Simulation summary

Within r²SCAN, Na4ZnP6O18·6H2O (P-1) is found to have an energy above the convex hull of 24 meV/atom, an atomization energy per atom of 4.46 eV/atom and a mass per unit volume of 2.35 g/cc.

Within r²SCAN, the chromium titanium nitride CrTi5N6 (C2/m) is found to have a stiffness coefficient c11 of 550 GPa, a stiffness coefficient c12 of 146 GPa, a stiffness coefficient c13 of 171 GPa, a stiffness coefficient c22 of 547 GPa, a stiffness coefficient c23 of 176 GPa and a stiffness coefficient c33 of 522 GPa.

Ba4CaZr5O15 (P4/mmm) was studied in HSE06, where its calculated energy band gap equals 4.65 eV.

TiSnGeO6 (P-31c) was studied in r²SCAN, where its density-of-states mass of conduction electrons equals 1.6 m_0, its NC (300 K) equals 5.3e+19 cm⁻³, its energy distance from the lowest conduction band to the next equals 0.39 eV, its mh* equals 2.4 m_0, its hole DOS mass mdh equals 7.3 m_0 and its hole effective density of states (Nv) at 300 K equals 5e+20 cm⁻³.

La3Au4In2 (C2/m) was studied in r²SCAN, where its imaginary part of the dielectric constant due to interband transitions at 0.5 eV equals 68, its imaginary part of the dielectric constant due to interband transitions at 0.75 eV equals 51, its imaginary part of the dielectric constant due to interband transitions at 1 eV equals 41, its imaginary part of the dielectric constant due to interband transitions at 1.25 eV equals 28, its imaginary part of the dielectric constant due to interband transitions at 1.5 eV equals 20 and its imaginary part of the dielectric constant due to interband transitions at 2 eV equals 14.

Within HSE06, intermetallic MnNiCu5 (Cm) (remark: not the ground state; doubtful: it includes the strain energy of another functional's geometry) is found to have a formation enthalpy of 0.09 eV/atom.

the scandium palladium copper silicide ScPdCuSi2 (I-4m2) was studied in r²SCAN, where its per-atom electron population of the occupied Si(3p) states equals 3.2 and its DOS-weighted average of E − EF over occupied Si 3p states equals -3.82 eV.

Within r2SCAN shifted to the HSE06 gap, the thallium rhodium molybdenum oxide TlRhMo2O8 (P-3m1) is found to have a refractive index for 589 nm light polarised normal to the c axis of 2.26 and a refractive index for 589 nm light polarised parallel to the c-axis of 2.12.

Within r²SCAN, intermetallic Y2Rh2Ga (Immm) is found to have a stiffness coefficient c44 of 14.6 GPa, a stiffness coefficient c55 of 28.2 GPa and a stiffness coefficient c66 of 51.3 GPa.

Within r²SCAN, intermetallic ScPdCu4 (F-43m) is found to have an imaginary part of the dielectric constant due to interband transitions at 0.5 eV of 86, an imaginary part of the dielectric constant due to interband transitions at 0.75 eV of 64, an imaginary part of the dielectric constant due to interband transitions at 1 eV of 32, an imaginary part of the dielectric constant due to interband transitions at 1.25 eV of 16, an imaginary part of the dielectric constant due to interband transitions at 1.5 eV of 10 and an imaginary part of the dielectric constant due to interband transitions at 2 eV of 17.

Within PET-OMAD-S (machine-learned potential), the zirconium vanadium nitride Zr5VN6 (P-3m1) (remark: not the ground state) is found to have a lowest zone-center optical phonon frequency (negative if imaginary) of 96.34 cm-1.

Within r²SCAN, Zr4AgAu3 (P4mm) is found to have a Zr 4d partial density of states at the Fermi level per eV per Zr atom of 0.66, an Ag 4d partial density of states at the Fermi level per eV per Ag atom of 0.033 and an Au 5d partial density of states at the Fermi level per eV per Au atom of 0.046.

Within r2SCAN+U, La2ZnVO6 (P21/c) is found to have a conduction-band effective mass of 12.00 m_0.

RbSbF6 (R-3) was studied in r²SCAN, where its Froehlich coupling parameter of the electron polaron equals 6.33 and its average LO phonon energy equals 28 meV.

the magnesium oxide MgO (P6_3/mmc) (at 300 K) was studied in r²SCAN, where its median mean free path of heat carriers equals 14 nm, its median speed of heat-carrying phonons equals 4.8 km s⁻¹ and its median phonon lifetime (heat-carrying modes) equals 2.8 ps.

ordered Mg2Ga0.5Al0.5 (Amm2) was studied in r²SCAN (remark: metallic, and in good metals electrons carry most of the heat), where its Pugh's ratio B/G equals 1.89, its vl equals 5.60 km s⁻¹, its transverse wave speed cT equals 3.12 km s⁻¹, its Debye sound velocity vD equals 3.47 km s⁻¹, its Debye characteristic temperature equals 381 K and its minimum phonon thermal conductivity equals 0.90 W m-1 K-1.